First-principles data

Calculations on mobile electrons in monoclinic SiPN3 (P2_1) with HSE06 + spin-orbit coupling yield a Seebeck coefficient at 300 K (doping 1e+18 per cm³) of -584 μV/K, a Seebeck coefficient at 300 K (doping 1e+19 per cm³) of -386 μV/K, a Seebeck coefficient at 300 K (doping 1e+20 per cm³) of -194 μV/K and a Seebeck coefficient at 300 K (doping 1e+21 per cm³) of -63 μV/K.